First-principles data

Q: What does DFT-r2SCAN give for Ba4SrNb3O12 [Im-3m]?
A: The R at λ = 450 nm is 14 %, the R at λ = 550 nm is 13 %, the R at λ = 633 nm is 11 % and the R at λ = 650 nm is 10 %.

Q: What does DFT-r2SCAN give for SrAu4Zn2Al [R-3m]?
A: The R at λ = 450 nm is 69 %, the R at λ = 550 nm is 65 %, the R at λ = 633 nm is 70 % and the R at λ = 650 nm is 71 %.